First-principles data

At the r2SCAN+rVV10 level, RbPbTaS4 in P21/m shows a calculated least direct gap with spin-orbit coupling of 2.61 eV.
According to r2SCAN+rVV10, Cs2NaLi3Sb2 in No. 6 has a calculated least direct gap with spin-orbit coupling of 1.05 eV.
At the DFT-r2SCAN level, sulvanite-type copper tantalum sulfide shows a calculated least direct gap with spin-orbit coupling of 2.50 eV.
At the DFT-r2SCAN level, ThFe4Sb12 in No. 204 shows a calculated least direct gap with spin-orbit coupling of 0.81 eV.
According to r2SCAN+rVV10, KLiTeCl6 in No. 149 has a calculated least direct gap with spin-orbit coupling of 2.89 eV.
According to DFT-r2SCAN, SbOCl (antimony oxychloride) in No. 14 has a calculated least direct gap with spin-orbit coupling of 3.49 eV.
At the r2SCAN+rVV10 level, RbCuI2Cl6 in P-1 shows a calculated least direct gap with spin-orbit coupling of 0.32 eV.
At the r2SCAN+rVV10 level, ScSbSe3 in P21/m shows a calculated least direct gap with spin-orbit coupling of 1.02 eV.